LiSn3AsTe5 [R3m, No. 160] by HSE06 hybrid DFT => total magnetic moment per atom 0.00 Bohr magnetons per atom
Sr2Pt8As [Amm2, No. 38] by r2SCAN meta-GGA => density of states at the Fermi level 0.46 per eV per atom
Na2BeF4 [P2_1/c, No. 14], n-type conduction by HSE06 + SOC => thermoelectric power at 600 K and a carrier density of 1e+18 cm⁻³ -522 μV K⁻¹, thermoelectric power at 600 K and a carrier density of 1e+19 cm⁻³ -326 μV K⁻¹, thermoelectric power at 600 K and a carrier density of 1e+20 cm⁻³ -145 μV K⁻¹
Mg3ZnS2SeTe [Pm, No. 6] by r2SCAN meta-GGA => harmonic mean of the directional hole effective masses 0.428 m_0, ω_max(Γ) of the simulation cell 334.4 1/cm, mixing energy relative to Zn4S2SeTe and Mg4S2SeTe in the Pm structure -20.14 meV/atom
alpha-AlF3 [R-3c], Be on Al's site by HSE06 hybrid DFT (remark: further charges may be stable) => zero-phonon line energy E_ZPL for capture of an electron by the defect with charge 0 8.67 eV, Franck-Condon shift d_FC for capture of an electron by a center of charge 0 2.88 eV, average vibrational quantum for electron capture by a centre of charge 0 69 meV, Huang–Rhys factor (lower bound) for electron capture in the 0 charge state 41.5, classical energy barrier to non-radiative electron capture by the defect in charge state 0 2.91 eV, E_em (radiative e⁻ capture, initial charge 0) 5.79 eV
AgCrP2Se6 [C2, No. 5], at 300 kelvin by r2SCAN+rVV10 => upper cut-off frequency enclosing 50% of the integrated spectral thermal conductivity κ(ω) 22 1/cm, upper cut-off frequency enclosing 90% of the integrated spectral thermal conductivity κ(ω) 77 1/cm
Ba6SrZr(BO3)6 [R-3] by r2SCAN meta-GGA => splitting of the top two valence bands 0.00 eV
Si2N2O(100) on a RbLuSe2(10-14) substrate by r2SCAN+rVV10 => shortest nearest-neighbour distance across the interface 2.06 angstrom
Au2TeS [Cm] by HSE06 hybrid DFT => computed band gap in the presence of spin-orbit coupling 0.00 eV
Sc2GaAlN4 [C2/m, No. 12], at 4 gigapascals by r2SCAN meta-GGA => longest Ga–neighbour distance in the first coordination sphere 2.132 angstrom, ΔV/V_0 -1.671 %
Ag2FeCrO4 [P-3m1, No. 164] by HSE06 hybrid DFT => magnitude of the largest Fe magnetic moment within atomic spheres 4.04 μ_B, magnitude of the largest Cr magnetic moment within atomic spheres 2.50 μ_B
berthierite (FeSb2S4) by r2SCAN meta-GGA => Bader volume averaged over Fe sites 11.1 Å3, Bader volume averaged over Sb sites 22.5 Å3, Bader volume averaged over S sites 25.1 Å3